fluorite-type barium dibromide / DFT-HSE06 / calculated band gap 5.73 eV
Ca₂MnNb₂O₈ (space group C2/c) / r2SCAN+U / calculated band gap 2.89 eV
Br₁₂Mo₂W (space group P3̄1m) / DFT-HSE06 / sizes of the largest moments within atomic spheres (Mo) 2.21 μB
Cl₂Eu₂O₃Si (space group I4/m), T/K = 300 / DFT-r2SCAN / lattice thermal conductivity (a) 0.74 W/(m K) / lattice thermal conductivity (b) 0.74 W/(m K) / lattice thermal conductivity (c) 0.83 W/(m K)